Computed values

[r²SCAN] Li₈PbSn₂ in R3̄m: states at the Fermi level per eV per atom of its element (Pb 6s) = 0.015, states at the Fermi level per eV per atom of its element (Pb 6p) = 0.68, states at the Fermi level per eV per atom of its element (Sn 5s) = 0.015, states at the Fermi level per eV per atom of its element (Sn 5p) = 0.48
[OFR2] Zr3Rh2PdAl3 in P-62m: density of states within about 0.2 eV of the Fermi level = 0.496 states/eV per atom
[GGA-PBEsol] Ti₆GeSi₂ in P31m, neutral vacant Ti site (VTi) (4-fold site), supercell size: 54 atoms: density of states within about 0.4 eV of the Fermi level = 0.780 states/eV per atom
[vdW-DF-cx] TaPb₂ in Fddd (remark: doubtful: it includes the strain energy of another functional's geometry): formation energy = 0.33 eV per atom
[HSE12s] CoAl₃ in P6₃/mmc, uniaxially strained by +1.5% along [0001]: density of states within about 0.2 eV of the Fermi level = 0.146 states/eV per atom, energy relative to the unstrained cell = 2.795 meV/atom, uniaxial stress, positive in tension = 4.356 GPa
[r²SCAN] ZnSnTeO₆ in P321: highest polar longitudinal frequency = 778 cm-1
[r2SCAN+rVV10] K₂U₂NpS₆ in C2/m: formation energy = -1.85 eV per atom
[SOGGA11] Zr₃Nb₃Ir₂ in Pmm2, +2.25% shear deformation between [100] and [001]: density of states within about 0.2 eV of the Fermi level = 0.860 states/eV per atom